Task: estimate the DFT-PBEsol result for Si4CSn3 (Pm).
Answer: volume of the conventional unit cell 172.9 Å³ and number of atoms in the cell 8